* delafossite AgCoO2 (space group R-3m): r2SCAN+U E_above_hull 0.0 meV per atom, calculated density 7.57 g/cm^3
* Zr2FeCo (space group P4/mmm): r2SCAN number of electrons in occupied 4d states per Zr atom 3.2, occupied Zr 4d band centre relative to E_F -2.23 eV, number of electrons in occupied 3d states per Fe atom 6.9, occupied Fe 3d band centre relative to E_F -1.58 eV, number of electrons in occupied 3d states per Co atom 7.8, occupied Co 3d band centre relative to E_F -2.31 eV
* hexagonal Ce3AgSiS7 (space group P63, no. 173), calculated at 300 K: r2SCAN median MFP of heat-carrying phonons 29 nm, median heat-carrier speed 2.3 km/s, median τ_ph (heat carriers) 13 ps
* La2Pd3ZnSb4 (space group P-4m2): r2SCAN number of electrons in occupied 3d states per Zn atom 10, occupied Zn 3d band centre relative to E_F -8.15 eV, number of electrons in occupied 5s states per Sb atom 1.6, occupied Sb 5s band centre relative to E_F -10.06 eV, number of electrons in occupied 5p states per Sb atom 3.6, occupied Sb 5p band centre relative to E_F -3.75 eV
* Fe2Cr3O12 (space group P21/c): r2SCAN+U number of electrons in occupied 3d states per Fe atom 5.5, VBM-referenced center of mass of the occupied Fe 3d partial DOS -5.59 eV, number of electrons in occupied 3d states per Cr atom 3.9, VBM-referenced center of mass of the occupied Cr 3d partial DOS -3.70 eV, number of electrons in occupied 2p states per O atom 4.7, VBM-referenced center of mass of the occupied O 2p partial DOS -2.28 eV
* a-Ge22As38Te40: r2SCAN+rVV10 (remark: a learned potential made the glass) mass density (ρ) 5.20 g/cm^3
* tetragonal BaTe3 (space group P-421m, no. 113), substitutional F impurity at the Te site (F_{Te}), Wyckoff position 4e at (0.2, 0.7, 0.5): r2SCAN+rVV10 with HSE06 band edges unpaired-spin count for q = +1 0.00, unpaired-spin count for q = 0 1, unpaired-spin count for q = -1 0.00
* argutite (GeO2), pair made of a substitutional As impurity at the Ge site and a substitutional N impurity at the O site (As_{Ge}–N_{O}): HSE06 (remark: As_Ge–N_O(+4) has rearranged away from the named sites; As_Ge–N_O(+4) may not be converged) total spin moment for q = +4 0 Bohr magnetons
* Mn4Pd5Ag (space group Pmmm): r2SCAN electric field gradient V_zz at Ag 1.55 ×10²¹ V/m², silver electric field gradient (EFG) asymmetry parameter 0.00
* monoclinic Ca2YAgTe4 (space group P2/m, no. 10): r2SCAN+rVV10 K_0 48 GPa
* orthorhombic CaCuSn2 (space group Immm, no. 71): r2SCAN ε_2 at 0.5 eV excluding the intraband (Drude) term 57, ε_2 at 0.75 eV excluding the intraband (Drude) term 47, ε_2 at 1 eV excluding the intraband (Drude) term 38, ε_2 at 1.25 eV excluding the intraband (Drude) term 31, ε_2 at 1.5 eV excluding the intraband (Drude) term 27, ε_2 at 2 eV excluding the intraband (Drude) term 19
* Fe3Co (space group P-1): r2SCAN site-projected magnetic moment of Co 1.95 Bohr magnetons
* rhombohedral ordered MnCdS0.5Se1.5 (space group R3m, no. 160): SevenNet-l3i5 (machine-learned potential) (remark: not the ground state) lowest optical phonon frequency at Γ (imaginary shown as negative) 37.30 cm^-1
* Lu(OH)2Cl (space group P21/m): HSE06 electronic dielectric constant 3.25, RI 1.80, optical anisotropy Δn 0.071, reflectance in the transparent region below the gap 0.082, electronic polarizability 6.91 Å³ per formula unit
* tetragonal LiBiF4 (space group I41/a, no. 88): r2SCAN static ε_r 18.8
* CaYPtZn (space group Amm2): r2SCAN C11 106 GPa, C12 61.6 GPa, C13 59.1 GPa, C22 84.6 GPa, C23 44.1 GPa, C33 84.3 GPa